Compound & Symmetry & Theory & Remark & Result \\
\hline
melt-quenched amorphous Hf₀.₇₅Al₀.₂₅O₁.₈₈ & - & r2SCAN+rVV10 & a learned potential made the glass & material density 8.169 g/cm3; E-modulus 148.566 GPa; avg. CN of cations 5.933; mean nearest-neighbour bond distance 2.050 Å; formation energy E_f -3.604 eV/atom \\
tetragonal Au1 Pt5 & P4/mmm & LDA & - & mean atomic volume 15 Å³ per atom \\
monoclinic ordered Ga₀.₄Al₀.₆As₀.₂Sb₀.₈ & Cm & HLE17 & - & conduction-band effective mass 0.06 m₀ \\
orthorhombic Cu5 Si1 Zn1 & Cmcm & r²SCAN & - & zz component of the Zn electric-field-gradient tensor in its principal axis system 5.07 ×10²¹ V/m²; electric field gradient asymmetry η at the zinc nucleus 0.89; magnitude of the Zn quadrupole coupling constant 15.0 MHz; Zn NQR frequency ν_NQR (highest line) 4.03 MHz; zz component of the Si electric-field-gradient tensor in its principal axis system 2.45 ×10²¹ V/m²; electric field gradient asymmetry η at the silicon nucleus 0.87 \\